Task: estimate the r2SCAN+U result for LiVOF3 (space group P21).
Answer: cell volume per atom 11.6 A^3/atom

Task: estimate the r2SCAN+U result for FeVMoO7 (space group P-1).
Answer: main component Vzz of the EFG tensor at Mo -3.80 ×10²¹ V/m², molybdenum electric field gradient (EFG) asymmetry parameter 0.51, magnitude of the Mo quadrupole coupling constant 2.02 MHz and position of the highest-frequency peak in the molybdenum NQR spectrum 0.580 MHz

Task: estimate the r2SCAN+rVV10 result for Fm-3m Pt(111) on a R-3m MgCN2(01-12) substrate (remark: this method failed a lab check: work of separation).
Answer: work of interfacial separation 0.827 J m⁻²

Task: estimate the r2SCAN+rVV10 result for KC6O3NH2Cl2 (space group P-1).
Answer: effective mass mn* for electrons 26° away from [11−1] 5.7 m_0, effective mass mn* for electrons 10° away from [111] 12 m_0 and effective mass mn* for electrons 28° away from [1−10] 26 m_0

Task: estimate the r2SCAN+SOC result for the (100) surface of LaRu2GeSi (space group I4mm) (6.3 Å film).
Answer: workfunction 4.07 eV

Task: estimate the r²SCAN result for YZrSn intermetallic (space group P4/nmm).
Answer: Sn 5p orbital occupancy per atom 3.2 and tin 5p band centre (filled states only, Fermi level at zero) -2.22 eV

Task: estimate the r²SCAN result for Sc4Ga2O (scandium gallium oxide) (space group I4/mmm).
Answer: ρ × λ (worst axis) 70.2 ×10⁻¹⁶ Ω m²

Task: estimate the r2SCAN+rVV10 with HSE06 band edges result for P63/mmc Li3P(0001) on R-3m Cs2O(0001).
Answer: valence band offset ΔEv (positive if lower in Cs2O) -0.62 eV and conduction band offset ΔEc (positive if lower in Cs2O) -1.60 eV